Calculated properties

We ran r2SCAN+U+rVV10 on Cu9Si12CO32F6 (space group P-1) and found that its K_0 is 45 GPa.

We ran r²SCAN on La6PdGe2 (space group P-62m) and found that its K_0 is 49 GPa.